Simulation summary

compound & space group & method & width of hyperbolic range [eV] & mean interband ε2 from 800 to 2500 nm \\
\hline
CaNiPd & Imma & r2SCAN meta-GGA & 0.00 & 39 \\
Mg4Ga3 & P63/m & r2SCAN meta-GGA & 0.00 & 109 \\